Computed values

| Formula | Symmetry | Case | Theory | Heat of solution of Ba on Nb's site [eV] | Heat of solution of Ba on Nb's site at saturation [eV] | Change of volume by one atom of Ba on Nb's site [Å³] |
|---|---|---|---|---|---|---|
| TaNbC2 | R-3m, no. 166 | dilute-limit Ba incorporation | DFT (r2SCAN) | 7.16 | 7.39 | 17.2 |